Calculated properties

orthorhombic CaMg$_5$Ni$_2$ (space group Immm) / r2SCAN / mean atoms-in-molecules (AIM) basin volume for Ca 16.5 Å3 / mean atoms-in-molecules (AIM) basin volume for Mg 10.8 Å3 / mean atoms-in-molecules (AIM) basin volume for Ni 47.5 Å3
tetragonal Nb$_6$FeCu (space group I4/mmm) / r2SCAN / mean atoms-in-molecules (AIM) basin volume for Nb 16.8 Å3 / mean atoms-in-molecules (AIM) basin volume for Fe 15.7 Å3 / mean atoms-in-molecules (AIM) basin volume for Cu 15.5 Å3
tetragonal Sr$_2$Pd$_4$AuBi$_3$ (space group P-4m2) / r2SCAN+rVV10 / mean atoms-in-molecules (AIM) basin volume for Sr 20.1 Å3 / mean atoms-in-molecules (AIM) basin volume for Pd 22.8 Å3 / mean atoms-in-molecules (AIM) basin volume for Au 25.3 Å3 / mean atoms-in-molecules (AIM) basin volume for Bi 27.9 Å3
triclinic C$_{18}$H$_{26}$N$_2$O$_{14}$S$_2$ (space group P-1) / r2SCAN+rVV10 / mean atoms-in-molecules (AIM) basin volume for C 9.0 Å3 / mean atoms-in-molecules (AIM) basin volume for H 4.1 Å3 / mean atoms-in-molecules (AIM) basin volume for O 17.4 Å3 / mean atoms-in-molecules (AIM) basin volume for N 10.5 Å3 / mean atoms-in-molecules (AIM) basin volume for S 5.2 Å3
orthorhombic C$_7$H$_{14}$Br$_2$O$_3$ (space group Pmn2$_1$) / r2SCAN+rVV10 / mean atoms-in-molecules (AIM) basin volume for C 8.1 Å3 / mean atoms-in-molecules (AIM) basin volume for H 6.7 Å3 / mean atoms-in-molecules (AIM) basin volume for O 13.7 Å3 / mean atoms-in-molecules (AIM) basin volume for Br 35.7 Å3
ThTc2Si2 (space group I4/mmm) / r2SCAN / mean atoms-in-molecules (AIM) basin volume for Th 21.4 Å3 / mean atoms-in-molecules (AIM) basin volume for Tc 18.4 Å3 / mean atoms-in-molecules (AIM) basin volume for Si 15.4 Å3
monoclinic FeNbO4 (space group P2/c) / r2SCAN+U / mean atoms-in-molecules (AIM) basin volume for Fe 7.6 Å3 / mean atoms-in-molecules (AIM) basin volume for Nb 9.1 Å3 / mean atoms-in-molecules (AIM) basin volume for O 12.2 Å3
cubic Ir$_2$ZnSi (space group Fm-3m) / r2SCAN / mean atoms-in-molecules (AIM) basin volume for Ir 17.3 Å3 / mean atoms-in-molecules (AIM) basin volume for Zn 8.8 Å3 / mean atoms-in-molecules (AIM) basin volume for Si 9.0 Å3
cubic LaAgZn$_2$ (space group Fm-3m) / r2SCAN / mean atoms-in-molecules (AIM) basin volume for La 21.9 Å3 / mean atoms-in-molecules (AIM) basin volume for Ag 22.8 Å3 / mean atoms-in-molecules (AIM) basin volume for Zn 19.0 Å3
SrCu4Si2 (space group I4/mcm) / r2SCAN / mean atoms-in-molecules (AIM) basin volume for Sr 17.7 Å3 / mean atoms-in-molecules (AIM) basin volume for Cu 13.3 Å3 / mean atoms-in-molecules (AIM) basin volume for Si 18.1 Å3
La(OH)Se (space group P21/m) / r2SCAN / mean atoms-in-molecules (AIM) basin volume for La 20.8 Å3 / mean atoms-in-molecules (AIM) basin volume for O 16.2 Å3 / mean atoms-in-molecules (AIM) basin volume for H 3.0 Å3 / mean atoms-in-molecules (AIM) basin volume for Se 39.1 Å3
orthorhombic Eu$_2$CdP$_2$ (space group Cmc2$_1$) / r2SCAN+rVV10 / mean atoms-in-molecules (AIM) basin volume for Eu 21.0 Å3 / mean atoms-in-molecules (AIM) basin volume for Cd 20.3 Å3 / mean atoms-in-molecules (AIM) basin volume for P 30.8 Å3
Sr3WN3 (space group P63/m) / r2SCAN / mean atoms-in-molecules (AIM) basin volume for Sr 20.2 Å3 / mean atoms-in-molecules (AIM) basin volume for W 22.0 Å3 / mean atoms-in-molecules (AIM) basin volume for N 18.8 Å3
cubic TaCoNiZn (space group F-43m) / r2SCAN / mean atoms-in-molecules (AIM) basin volume for Ta 13.7 Å3 / mean atoms-in-molecules (AIM) basin volume for Co 13.0 Å3 / mean atoms-in-molecules (AIM) basin volume for Ni 13.3 Å3 / mean atoms-in-molecules (AIM) basin volume for Zn 11.8 Å3
tetragonal La$_2$CoPd$_3$As$_4$ (space group P-4m2) / r2SCAN / mean atoms-in-molecules (AIM) basin volume for La 21.6 Å3 / mean atoms-in-molecules (AIM) basin volume for Co 14.5 Å3 / mean atoms-in-molecules (AIM) basin volume for Pd 18.7 Å3 / mean atoms-in-molecules (AIM) basin volume for As 19.8 Å3
monoclinic NaCd$_2$ScCl$_8$ (space group P2/m) / r2SCAN+rVV10 / mean atoms-in-molecules (AIM) basin volume for Na 8.7 Å3 / mean atoms-in-molecules (AIM) basin volume for Cd 16.0 Å3 / mean atoms-in-molecules (AIM) basin volume for Sc 9.7 Å3 / mean atoms-in-molecules (AIM) basin volume for Cl 29.8 Å3